DFT results

Task: estimate the r2SCAN shifted to the HSE06 gap result for Ag3SeF [P21/c].
Answer: calculated absorption onset relative to the band gap 0.09 eV, threshold energy for direct absorption of 10 per micrometer 2.19 eV, absorption coefficient at 589 nm from direct transitions 8.1 per μm and ideal PCE at 0.5 μm absorber thickness (direct transitions only) 21.1 %

Task: estimate the r2SCAN+U shifted to the HSE06 gap result for Fe<sub>3</sub>Cr<sub>2</sub>P<sub>6</sub>TeO<sub>24</sub> [#146].
Answer: calculated absorption onset relative to the band gap 1.20 eV, threshold energy for direct absorption of 10 per micrometer 3.22 eV, absorption coefficient at 589 nm from direct transitions 0.00 per μm and ideal PCE at 0.5 μm absorber thickness (direct transitions only) 2.7 %

Task: estimate the r2SCAN+U shifted to the HSE06 gap result for MgCr<sub>3</sub>(SO<sub>4</sub>)<sub>6</sub> [#146].
Answer: calculated absorption onset relative to the band gap 0.04 eV, threshold energy for direct absorption of 10 per micrometer 1.10 eV, absorption coefficient at 589 nm from direct transitions 5.5 per μm and ideal PCE at 0.5 μm absorber thickness (direct transitions only) 29.0 %

Task: estimate the r2SCAN+U shifted to the HSE06 gap result for NaTlWF<sub>6</sub> [#163].
Answer: calculated absorption onset relative to the band gap 1.77 eV, threshold energy for direct absorption of 10 per micrometer 6.07 eV, absorption coefficient at 589 nm from direct transitions 0.20 per μm and ideal PCE at 0.5 μm absorber thickness (direct transitions only) 1.5 %